First-principles data

VAu2 (Immm) was studied in DFT-r2SCAN, where its elastic constant (C44) equals 78.2 GPa, its elastic constant (C55) equals 68.0 GPa and its elastic constant (C66) equals 100 GPa.
Within r²SCAN+U, MnFe3Cr2(PO4)6 (P1) is found to have an elastic constant (C24) of -10.7 GPa, an elastic constant (C25) of -1.4 GPa, an elastic constant (C26) of -26.2 GPa, an elastic constant (C34) of -10.8 GPa, an elastic constant (C35) of -9.3 GPa and an elastic constant (C36) of -17.8 GPa.
NaV2O4 (Pmmn) was studied in r²SCAN+U, where its elastic constant (C44) equals 17.7 GPa, its elastic constant (C55) equals 112 GPa and its elastic constant (C66) equals 8.6 GPa.
Within DFT-r2SCAN, AlSbO4 (Cmmm) is found to have an elastic constant (C11) of 603 GPa, an elastic constant (C12) of 22.2 GPa, an elastic constant (C13) of 101 GPa, an elastic constant (C22) of 366 GPa, an elastic constant (C23) of 179 GPa and an elastic constant (C33) of 505 GPa.
CaNiF4 (C2/c) was studied in r²SCAN+U, where its elastic constant (C11) equals 186 GPa, its elastic constant (C12) equals 58.9 GPa, its elastic constant (C13) equals 66.0 GPa, its elastic constant (C22) equals 142 GPa, its elastic constant (C23) equals 65.9 GPa and its elastic constant (C33) equals 137 GPa.
Mg2Rh2Ga3 (C2/m) was studied in DFT-r2SCAN, where its elastic constant (C11) equals 131 GPa, its elastic constant (C12) equals 74.1 GPa, its elastic constant (C13) equals 56.9 GPa, its elastic constant (C22) equals 148 GPa, its elastic constant (C23) equals 96.4 GPa and its elastic constant (C33) equals 156 GPa.
Within r²SCAN+rVV10, RbSnS4 (P2_1/c) is found to have an elastic constant (C46) of 6.1 GPa.
Within DFT-r2SCAN, Sc5Rh6Al (Immm) is found to have an elastic constant (C44) of 65.1 GPa, an elastic constant (C55) of 82.0 GPa and an elastic constant (C66) of 63.9 GPa.
CsSn2Cl5 (I4/mcm) was studied in r²SCAN+rVV10, where its elastic constant (C11) equals 30.0 GPa, its elastic constant (C12) equals 13.9 GPa, its elastic constant (C13) equals 9.9 GPa, its elastic constant (C33) equals 19.9 GPa, its elastic constant (C44) equals 11.3 GPa and its elastic constant (C66) equals 13.7 GPa.
Sm2Mo2O7 (I4_1/a) was studied in r²SCAN+U, where its elastic constant (C16) equals -0.1 GPa.
barium tetragermanate-type BaSi4O9 (P321) was studied in DFT-r2SCAN, where its elastic constant (C11) equals 218 GPa, its elastic constant (C12) equals 71.8 GPa, its elastic constant (C13) equals 71.7 GPa, its elastic constant (C33) equals 228 GPa, its elastic constant (C44) equals 75.3 GPa and its elastic constant (C14) equals -4.9 GPa.
C18H12CuIN6S2 (P-1) was studied in r²SCAN+rVV10, where its elastic constant (C44) equals 11.8 GPa, its elastic constant (C55) equals 6.4 GPa, its elastic constant (C66) equals 3.0 GPa, its elastic constant (C14) equals -2.0 GPa, its elastic constant (C15) equals -2.2 GPa and its elastic constant (C16) equals 2.2 GPa.